First-principles data

Cu3MnO6 (space group Cmmm) / r2SCAN+U / ρλ figure of merit along the worst transport axis 226 ×10⁻¹⁶ Ω m² / transport spin polarization P_t 69 %
tetragonal HfNbRu₂ (space group P4/mmm) / r2SCAN meta-GGA / mean imaginary part of the interband dielectric function from 800 to 2500 nm 37
monoclinic MgCd₂PClI₂ (space group Pm), in the MgCd₂AsClI₂ lattice / DD-r2SCANH / calculated electronic band gap 3.23 eV
orthorhombic cadmium diarsenide (CdAs₂) (space group Pna2₁) / r2SCAN+rVV10 / vibrational free energy at 50 K 27 meV per atom / vibrational free energy at 100 K 21 meV per atom / vibrational free energy at 200 K -3 meV per atom / vibrational free energy at 298 K -38 meV per atom / vibrational free energy at 600 K -188 meV per atom / vibrational free energy at 1000 K -446 meV per atom